Computed values

[r2SCAN+rVV10] STl in C2: conventional cell volume (32 atoms) = 903.4 Å³